{"formula": "BaZnSi", "sg": "P6₃/mmc", "case": "(101̄1) slab, terminated by Zn over Si", "xc": "r2SCAN meta-GGA", "work function [eV]": 3.41}
{"formula": "a-SnO₂–GeO₂–ZnO (63 mol% SnO₂, 27 mol% GeO₂, 10 mol% ZnO)", "xc": "r2SCAN+rVV10", "remark": "a learned potential made the glass; this method failed its lab check; its conductivities tend to be low", "Allen-Feldman thermal conductivity at 300 K [W/(m K)]": 0.749, "thermal diffusivity at 300 K [mm²/s]": 0.306}
{"formula": "ZnSnP₂O₇", "sg": "P1̄", "xc": "r2SCAN meta-GGA", "electron density of states mass [m_e]": 3.3, "effective density of conduction states at 300 K [per cm³]": 1.5e+20, "distance to the next conduction band [eV]": 0.37, "hole mass [m_e]": 2.0, "hole density of states mass [m_e]": 3.3, "effective density of valence states at 300 K [per cm³]": 1.5e+20}
{"formula": "Fe₃Ir₂PdNi₆", "sg": "Pmm2", "case": "(001) in-plane biaxial strain of -1.2%", "xc": "DFT (PBEsol)", "net magnetic moment [μB per atom]": 1.07}
{"formula": "Lu₂O₂Se", "sg": "P3̄m1", "case": "with the lattice vectors of Y₂O₂Se", "xc": "r2SCAN meta-GGA", "mean distance to the nearest neighbour [Å]": 2.390, "mean distance from the Lu site to its 4 nearest neighbours [Å]": 2.271}
{"formula": "L10 PdPt", "xc": "r2SCAN meta-GGA", "shear modulus [GPa]": 61.9, "Young's modulus [GPa]": 170, "Poisson ratio": 0.37, "density [g/cm³]": 16.6, "hydrostatic bulk modulus [GPa]": 222, "universal anisotropy index": 0.70}
{"formula": "TlPaNpO₆", "sg": "Imma", "xc": "r2SCAN meta-GGA", "energy above hull [meV/atom]": 81, "cohesive energy [eV/atom]": 6.25, "density [g/cm³]": 7.22, "formation energy with spin-orbit coupling [eV/atom]": -2.956}
{"formula": "Mn₃Sn₃Te₂O₁₆", "sg": "Cm", "xc": "r2SCAN+U shifted to the HSE06 gap", "refractive index at long wavelengths": 2.02, "electronic permittivity": 4.07, "refractive index at 589 nm": 2.14, "birefringence at long wavelengths": 0.143, "birefringence at 589 nm": 0.208, "onset of direct absorption at 1 per μm [eV]": 1.49}
{"formula": "KAlSn₂F₈", "sg": "P1̄", "xc": "r2SCAN meta-GGA", "formation energy [eV per atom]": -3.01}
{"formula": "Ba₂MnMoO₆", "sg": "P4/mmm", "xc": "DFT (PBEsol)", "remark": "doubtful", "spin polarisation near the Fermi level [%]": -7.21}
{"formula": "CaSc3(BO3)4", "sg": "R32", "xc": "HSE06 hybrid DFT", "calculated gap of one spin [eV]": 6.92}
{"formula": "InAsS₃", "sg": "Cmc2₁", "case": "V_S center, Wyckoff position 4a (0, 0.08, 0.34)", "xc": "DD-RSH-CAM", "remark": "further charges may be stable", "transition level above valence band (+2/0) [eV]": 1.20, "transition level below conduction band (+2/0) [eV]": 0.35, "transition level above valence band (0/-1) [eV]": 1.29, "transition level below conduction band (0/-1) [eV]": 0.26, "transition level above valence band (-1/-2) [eV]": 1.30, "transition level below conduction band (-1/-2) [eV]": 0.25}